Simulation summary

formula & symmetry & method & result \\
\hline
PbPtBr$_{6}$ & C2/c & r2SCAN + spin-orbit coupling & energy separation of the spin-split valence bands 0.00 meV; α (VB spin splitting) 0.00 eV Å; spin splitting of the conduction band 0.00 meV; spin-splitting strength α in the conduction band 0.00 eV Å \\
I-42m Cu2HgGeS4(110) on R-3m RbSmO2(10-14) & - & r2SCAN+rVV10 & work of separation per unit area 0.58 J/m^2; minimum distance across the interface d$_{min}$ 1.88 Å; interface dipole barrier 2.27 eV \\